DFT results

Formula & Space group & Method & Remark & Result \\
\hline
orthorhombic NbO2Cl & Pnma & r2SCAN+rVV10 & - & net magnetic moment 0.00 μB/formula unit \\
tetragonal LiSc(SO4)2 & P-4 & r2SCAN+rVV10 & - & magnetic moment 0.00 μB/formula unit \\
monoclinic PtCrO2 & C2/m & AM05 & - & net moment 0.00 μB/formula unit \\
tetragonal Pb4FeRuTa2O12 & I4/mmm & DFT-HSE06 & another spin order may be lower & magnetic moment 6.0 μB per formula unit \\
monoclinic P4Se3 & P21/m & r2SCAN+rVV10 & - & net moment 0.00 μB/formula unit \\
monoclinic Cu15O12(AsO4)2 & C2/m & DFT-r2SCAN & the magnetic order is undecided & magnetic moment 0.92 μB per formula unit \\
cubic Ba2AuBi & Fm-3m & r2SCAN+rVV10 & - & net moment per formula unit 0.00 μB \\
SbPO4 & P21/m & r2SCAN+rVV10 & - & net moment 0.00 μB/formula unit \\
tetragonal FeCoNi2 & P4/mmm & DFT-HSE06 & - & magnetic moment 6.40 μB/formula unit \\
orthorhombic Gd3NbO7 & C2221 & TM & other calculations of this phase find no net moment & total spin moment 21.00 μB per formula unit \\
Pr4CoNi & Pmc21 & DFT-r2SCAN & 4f moments left out & total magnetic moment 0.00 μB per formula unit \\
LiSnTe2 & R-3m & DFT-r2SCAN & - & magnetic moment 0.00 μB per formula unit \\